Calculated properties

- Mo(110)/ZnAl₂O₄(001) (spinel type) interface: r2SCAN+rVV10 spacing 2.16 Å